GGA-PBE gives orthorhombic Lu₂In₃Sn₃ intermetallic [Pmm2, No. 25] a unit cell volume of 200.8 Å³, a number of formula units Z of 1 and a volume per atom of 25.09 Å³.

PET-OMat-S (machine-learned potential) predicts that HfZrMo4N6 [P3m1] has a unit cell volume of 128.8 Å³ and a number of atoms in the cell of 12.

r2SCAN meta-GGA predicts that hexagonal Hf₆FeSb₂ (hafnium iron antimonide) [P6̄2m, No. 189] has a conventional cell volume (Z = 1) of 185.2 Å³.

PET-OMat-S (machine-learned potential) gives MnCrAl2B2 [C2/m] a volume of the unit cell (Z = 4) of 272.2 Å³ and a volume per atom of 11.34 Å³.